DFT results

LiCo6N4 (lithium cobalt nitride) (P-6m2, #187) by GGA-PBE -> unit cell volume (11 atoms) 93.43 Å³, volume per atom 8.494 Å³
PbMgCdO4 (Cmc21) by r2SCAN meta-GGA -> unit cell volume 339.4 Å³, number of formula units Z 4, volume per atom 12.12 Å³
IORb4 (Cmcm, #63) by r2SCAN+rVV10 -> unit cell volume (Z = 4) 1037 Å³
PdAu7 (Fm-3m) by HISS -> unit cell volume (Z = 4) 549.0 Å³
AsCsHNa (P3m1, #156) by r2SCAN+rVV10 -> unit cell volume 113.4 Å³, number of atoms in the cell 4
CGeSi2 (P6_3mc, #186) by DFT-LDA -> unit cell volume (Z = 2) 117.8 Å³
ordered Sn0.125Si0.875 (R3m, #160) by PET-OMAD-S (machine-learned potential) -> unit cell volume (hexagonal axes, 24 atoms) 518.4 Å³
CaAgBi2 intermetallic (P4/nmm, #129) by r2SCAN+rVV10 -> unit cell volume 213.6 Å³, number of formula units Z 2
MgZrPt2 intermetallic (Cmcm, #63) by SevenNet-l3i5 (machine-learned potential) -> unit cell volume 293.8 Å³, number of atoms in the cell 16, volume per atom 18.36 Å³
Ba3HfSe5 (barium hafnium selenide) (C2/m, #12) by r2SCAN meta-GGA -> unit cell volume (36 atoms) 1165 Å³
monoclinic Te2V (C2/m, #12) by r2SCAN+rVV10 -> unit cell volume 466.7 Å³, number of atoms in the cell 18
Cl2GaH2Sb (Imm2, #44) by r2SCAN+D4 -> unit cell volume (Z = 2) 291.4 Å³, volume per atom 24.28 Å³
SrMgCu2 intermetallic (R3m, #160) by r2SCAN+D3(BJ) -> unit cell volume (hexagonal axes, 12 atoms) 271.8 Å³, volume per atom 22.65 Å³
Ru2PtAg intermetallic (R3m, #160) by PET-OMAD-S (machine-learned potential) -> unit cell volume (hexagonal axes, 12 atoms) 174.6 Å³
Ti5Pt3 (Cmmm) by GGA-PBEsol -> unit cell volume 246.6 Å³, number of atoms in the cell 16
GeO4Pt (Cmmm, #65) by mBEEF -> unit cell volume 120.8 Å³, number of formula units Z 2
InSSbTe2 (Cm, #8) by MS1 (remark: doubtful: it relaxed to a cell whose proportions differ from the given one's by over 8%) -> unit cell volume 604.7 Å³, number of atoms in the cell 20, volume per atom 30.23 Å³
Ba2Cu (P-3m1) by r2SCAN meta-GGA -> unit cell volume 146.8 Å³, number of atoms in the cell 3
Mn3Ni3Cd2C2 (manganese nickel cadmium carbide) (P4mm, #99) by GGA-PBE -> unit cell volume 119.7 Å³, number of formula units Z 1, volume per atom 11.97 Å³
InGa3BAs5 (R3m) by r2SCAN meta-GGA -> unit cell volume (hexagonal axes) 662.4 Å³, number of atoms in the cell 30, volume per atom 22.08 Å³
antifluorite K2Te by GGA-PBE -> unit cell volume 557.9 Å³, number of atoms in the cell 12
LiMgAgSn (F-43m) by DFT-LDA -> unit cell volume 281.3 Å³, number of formula units Z 4
Cu3AgBr4 (copper silver bromide) (P-43m, #215) by DFT-LDA -> unit cell volume (Z = 1) 182.7 Å³, volume per atom 22.84 Å³
BeGeLi3P3 (Cm, #8) by r2SCAN meta-GGA -> unit cell volume 259.7 Å³, number of formula units Z 2